PBEsol+SOC gives La3CoSn (space group No. 221) a density of states within about 0.2 eV of the Fermi level of 0.770 states/eV per atom.